Simulation summary

orthorhombic GdTaON<sub>2</sub> (010) surface in Pna2<sub>1</sub> | r²SCAN | surface ionization energy 5.2 eV
triclinic Na<sub>2</sub>ZrGe<sub>2</sub>O<sub>7</sub> (011) surface in P-1, O-terminated, with Zr beneath, from the bulk band edges | HSE | surface ionization energy 6.9 eV
monoclinic Al<sub>9</sub>Si<sub>2</sub>O<sub>16</sub>(BO<sub>3</sub>) in Cm, (010)-oriented surface | r²SCAN | surface ionization energy 6.4 eV
orthorhombic Ag<sub>2</sub>GeO<sub>3</sub> (silver metagermanate) in P2<sub>1</sub>2<sub>1</sub>2<sub>1</sub>, (001)-oriented surface, Ag-terminated, with O beneath, from the bulk band edges | r²SCAN | surface ionization energy 6.4 eV
tetragonal Li<sub>4</sub>NpO<sub>5</sub> (101) surface in I4/m, O-terminated, with Li, O and Np beneath, from the bulk band edges | r²SCAN | surface ionization energy 5.1 eV
CdSiN2 in Pna21, (010) surface, ending in N over CdSi, from the bulk band edges | r²SCAN | surface ionization energy 5.8 eV
Sr3SSe2 in Immm, (010) surface, 9.2 Å film | BLYP | surface ionization energy 4.2 eV
monoclinic LiCa<sub>2</sub>Y<sub>2</sub>AsS<sub>4</sub> (31-2) surface in C2/m | r2SCAN+rVV10 | surface ionization energy 4.3 eV
NbS<sub>2</sub>H, 2D sheet, two monolayers in the same orientation, sulfur above hydrogen | LDA | ionization potential 6.4 eV
In7Cr9S24 in Cm, (010) surface, ending in In over 2 S, InCr2S4, 2 S, Cr and CrS, from the bulk band edges | HSE | surface ionization energy 6.1 eV
enargite-type copper selenophosphate (100) surface, terminated by half a plane of Cu<sub>2</sub>Se<sub>2</sub>, with CuPSe<sub>2</sub> beneath, from the bulk band edges | HSE | surface ionization energy 6.0 eV
monoclinic Ag<sub>3</sub>PO<sub>4</sub> (silver(I) phosphate) in C2/c, (10-1)-oriented surface, terminated by half a plane of Ag, with O beneath, from the bulk band edges | r²SCAN | surface ionization energy 5.1 eV
monoclinic PbSO<sub>3</sub> (lead sulphite) in P2<sub>1</sub>/m, (010)-oriented surface, thickness t = 10.6 Å | GGA-PBEsol | surface ionization energy 6.1 eV
V2O5 in C2/m, (001) surface, ending in O over V, from the bulk band edges | r2SCAN+rVV10 | surface ionization energy 8.8 eV
monoclinic RbLiF<sub>2</sub> (001) surface in C2/c, Rb-terminated, with F beneath, from the bulk band edges | r²SCAN | surface ionization energy 6.9 eV
orthorhombic Ag<sub>2</sub>PdO<sub>2</sub> (001) surface in Immm, AgO-terminated, with Pd beneath, from the bulk band edges | HSE | surface ionization energy 5.5 eV
orthorhombic CsSCN (caesium thiocyanate) in Pnma, (001)-oriented surface, S-terminated, with Cs beneath, from the bulk band edges | r2SCAN+rVV10 | surface ionization energy 5.7 eV
Ca9Sn3O2 in P-3m1, (01-12) surface, ending in half a plane of Ca over Ca3Sn3O2, from the bulk band edges | HSE | surface ionization energy 2.1 eV
monoclinic KCuH<sub>2</sub> (110) surface in C2/m, thickness t = 4.2 Å | PBEsol+D3(BJ) | surface ionization energy 3.4 eV
tetragonal Sr<sub>2</sub>ReO<sub>4</sub> (001) surface in P4/n | r²SCAN | surface ionization energy 4.0 eV
monoclinic YSeF (yttrium selenide fluoride) in P2<sub>1</sub>/m, (10-1)-oriented surface, terminated by Se (out of YSe), with F beneath, from the bulk band edges | r²SCAN | surface ionization energy 6.0 eV
erniggliite (Tl<sub>2</sub>SnAs<sub>2</sub>S<sub>6</sub>), (0001)-oriented surface, Tl-terminated, with 3 S beneath, from the bulk band edges | HSE | surface ionization energy 5.4 eV
beta-rhenium(IV) chloride (010) surface in P2/c, Cl-terminated, with Cl beneath, from the bulk band edges | r2SCAN+rVV10 | surface ionization energy 6.7 eV
cation-ordered wurtzite Zn<sub>3</sub>WN<sub>4</sub> (010) surface, Zn<sub>2</sub>N<sub>2</sub>-terminated, with ZnWN beneath, from the bulk band edges | r²SCAN | surface ionization energy 5.7 eV
monoclinic Ca<sub>2</sub>CrVO<sub>7</sub> (20-1) surface in Cm, O-terminated, with 2 O beneath, from the bulk band edges | r2SCAN+U | surface ionization energy 6.0 eV
monoclinic BeAs<sub>2</sub> (001) surface in P2<sub>1</sub>/c, thickness t = 11.0 Å | mTASK | surface ionization energy 5.2 eV
SrV2O6 in Pnma, (010) surface, ending in SrV2O6 over SrV2O6, from the bulk band edges | HSE | surface ionization energy 7.9 eV
tetragonal MgZnO<sub>2</sub> (100) surface in P-4m2, thickness t = 11.3 Å | LDA | surface ionization energy 5.8 eV
scheelite-type zirconium orthogermanate (110) surface, O-terminated, with O and ZrGe beneath, from the bulk band edges | HSE | surface ionization energy 8.6 eV
tetragonal Sr<sub>2</sub>Ca<sub>2</sub>SbAsO (100) surface in I4mm, Sr<sub>2</sub>Ca<sub>2</sub>SbAsO-terminated, with Sr<sub>2</sub>Ca<sub>2</sub>SbAsO beneath, from the bulk band edges | HSE | surface ionization energy 3.8 eV
monoclinic CuMg(SeO<sub>4</sub>)<sub>2</sub> (011) surface in P2<sub>1</sub>/c, O-terminated, with O beneath, from the bulk band edges | HSE | surface ionization energy 9.7 eV
monoclinic YSc<sub>2</sub>N<sub>3</sub> (100) surface in P2<sub>1</sub>/m, thickness t = 5.6 Å | LDA | surface ionization energy 3.3 eV